First-principles data

DFT (r2SCAN) predicts that Ru$_{7}$Co (space group R-3m) (remark: doubtful) has a unit cell volume (hexagonal axes) of 330.1 Å³ and a number of atoms in the cell of 24.

r2SCAN+D3(BJ) predicts that Ta$_{2}$Se$_{8}$ICl (space group P1) has a cell volume V (12 atoms) of 307.8 Å³.

r2SCAN+rVV10 gives C$_{2}$H$_{4}$N$_{2}$O$_{2}$ (space group P2$_{1}$/c) a volume of the unit cell of 349.2 Å³, a number of atoms in the cell of 40 and a volume per atom of 8.730 Å³.

DFT (r2SCAN) predicts that Zn$_{2}$SeTe (space group P2) has a volume of the conventional unit cell of 278.6 Å³ and a number of atoms in the cell of 12.

r2SCAN+rVV10 predicts that KReOBr$_{4}$ (space group C2/m) has a unit cell volume of 359.4 Å³ and a number of atoms in the cell of 14.

PET-OMat-S (machine-learned potential) predicts that Pd$_{4}$Te$_{7}$S (space group R3) has a cell volume (hexagonal axes) of 872.0 Å³, a number of atoms in the cell of 36 and a volume per atom of 24.22 Å³.

MACE-MPA-0 (machine-learned potential) gives SnO$_{2}$ (space group I-4) a cell volume V of 588.2 Å³ and a number of atoms in the cell of 24.

DFT (r2SCAN) gives Ti$_{2}$MnFeRuCu (space group P4/nmm) a volume of the conventional unit cell (24 atoms) of 326.6 Å³.